Computed values

r²SCAN gives monoclinic Fe<sub>2</sub>Bi<sub>2</sub>O<sub>7</sub> [C2/m, #12] (remark: doubtful) a unit cell volume (22 atoms) of 331.7 Å³.